Task: estimate the HSE06 result for CoPS (space group P213).
Answer: unit cell volume (12 atoms) 155.7 Å³

Q: What does SevenNet-l3i5 (machine-learned potential) give for Sr-åkermanite (Sr2MgSi2O7)?
A: The unit cell volume (Z = 2) is 342.7 Å³ and the volume per atom is 14.28 Å³.

Task: estimate the r2SCAN result for Ca2CoIrO6 (space group P21/c).
Answer: unit cell volume 224.8 Å³ and number of atoms in the cell 20

Task: estimate the r2SCAN+rVV10 result for monoclinic NbCo2CdP3 (space group Pm, no. 6).
Answer: unit cell volume (Z = 2) 208.9 Å³

Task: estimate the MACE-MPA-0 (machine-learned potential) result for WO3 (space group P4/nmm).
Answer: unit cell volume (Z = 2) 115.7 Å³

Task: estimate the SevenNet-0 (machine-learned potential) result for cubic ordered SnSe0.75S0.25 (space group Pm-3m, no. 221).
Answer: unit cell volume 216.9 Å³, number of atoms in the cell 8 and volume per atom 27.11 Å³

Q: What does r2SCAN give for monoclinic Pr5As2O10Cl (space group C2/m, no. 12)?
A: The unit cell volume is 591.1 Å³ and the number of formula units Z is 2.

Task: estimate the LAK result for trigonal VMoAs2 (space group P-3m1, no. 164).
Answer: unit cell volume (Z = 1) 63.79 Å³ and volume per atom 15.95 Å³

Task: estimate the PBEsol result for α-cristobalite SiO2 (space group P41212).
Answer: unit cell volume (Z = 4) 179.3 Å³

Task: estimate the r2SCAN+rVV10 result for orthorhombic Sc2Nb3Ge3 (space group Amm2, no. 38).
Answer: unit cell volume (Z = 4) 570.6 Å³

Task: estimate the PET-OMat-S (machine-learned potential) result for orthorhombic CuPtNi2Al2 (space group Amm2, no. 38).
Answer: unit cell volume 153.4 Å³, number of atoms in the cell 12 and volume per atom 12.78 Å³

Q: What does PET-OMAD-S+D3(BJ) (machine-learned potential) give for Cd4Zn2SeS3Te2 (space group C2)?
A: The unit cell volume (Z = 2) is 606.7 Å³.

Q: What does PBEsol give for rhombohedral LiScTe2 (space group R-3m, no. 166)?
A: The unit cell volume (hexagonal axes) is 299.2 Å³ and the number of formula units Z is 3.

Task: estimate the r2SCAN result for tetragonal Ti2MnB2 (space group P4/mbm, no. 127).
Answer: unit cell volume 103.3 Å³, number of atoms in the cell 10 and volume per atom 10.33 Å³

Task: estimate the r2SCAN result for WNi3P12 (space group R-3).
Answer: unit cell volume (hexagonal axes) 748.3 Å³, number of atoms in the cell 48 and volume per atom 15.59 Å³

Task: estimate the LDA result for rutile HfO2.
Answer: unit cell volume 73.07 Å³ and number of atoms in the cell 6